Calculations on AgRhNpO6 (P-31c) with r2SCAN meta-GGA yield a cell volume V of 228.1 Å³, a number of atoms in the cell of 18 and a volume per atom of 12.67 Å³.